crystal; symmetry; theory; lowest zone-center optical phonon frequency [cm⁻¹]; highest phonon frequency at Γ with the non-analytical term correction [cm⁻¹]; average frequency ω_avg of the polar lattice vibrations [cm⁻¹]
Bi4O7; P21; r²SCAN+rVV10; 43; 647; 88